Computed values

[r2SCAN meta-GGA] C1 Hf2 Se1 (space group P63/mmc): volume of the conventional unit cell (8 atoms) = 126.8 Å³, volume per atom = 15.85 Å³
[r2SCAN+rVV10] Hf1 Rb1 S3 Tl1 (space group P21/m): volume of the conventional unit cell (12 atoms) = 310.6 Å³, volume per atom = 25.88 Å³
[r2SCAN meta-GGA] Pt5 V3 (space group Amm2): volume of the conventional unit cell (16 atoms) = 229.8 Å³, volume per atom = 14.36 Å³
[r2SCAN+rVV10] Au2 K2 Te4 Th1 (space group C2/m): volume of the conventional unit cell = 582.5 Å³, number of atoms in the cell = 18
[r2SCAN meta-GGA] TiAuIn (space group P63/mmc): volume of the conventional unit cell = 110.9 Å³, number of formula units Z = 2, volume per atom = 18.49 Å³
[r2SCAN+U] F11 Mn4 (space group P-1): volume of the conventional unit cell (Z = 1) = 193.7 Å³
[DFT-LDA] Mn1 Pd6 Ta1 (space group P4/mmm): volume of the conventional unit cell (8 atoms) = 114.1 Å³
[revPBE] tetragonal CrB: volume of the conventional unit cell (16 atoms) = 134.8 Å³, volume per atom = 8.425 Å³
[PET-OMat-S (machine-learned potential)] Ag1 I4 Rb3 (space group Cmmm): volume of the conventional unit cell = 800.2 Å³, number of atoms in the cell = 16
[r2SCANh] Cd1 Mg7 S24 Zn16 (space group Pm): volume of the conventional unit cell = 992.6 Å³, number of atoms in the cell = 48, volume per atom = 20.68 Å³
[r2SCAN meta-GGA] H1 O3 Rb1 Ti1 (space group Ama2): volume of the conventional unit cell (Z = 4) = 371.8 Å³
[MACE-MPA-0 (machine-learned potential)] Hf1 Nb1 O8 Zr2 (space group Cmm2): volume of the conventional unit cell = 310.2 Å³, number of atoms in the cell = 24, volume per atom = 12.93 Å³
[r2SCAN+rVV10] BaCrTe2 (space group Cmcm): volume of the conventional unit cell (Z = 4) = 579.5 Å³, volume per atom = 36.22 Å³
[revTPSS] As1 Li1 N2 (space group I-42d): volume of the conventional unit cell (Z = 4) = 175.0 Å³
[r2SCAN meta-GGA] Co1 Li1 S2 (space group P-3m1): volume of the conventional unit cell = 56.72 Å³, number of formula units Z = 1, volume per atom = 14.18 Å³
[DFT (PBEsol)] Ga2 In1 O6 Sc1 (space group Cm): volume of the conventional unit cell = 241.6 Å³, number of atoms in the cell = 20